Computed values

[SevenNet-0 (machine-learned potential)] TiTaNb6 [Amm2]: bulk modulus = 168 GPa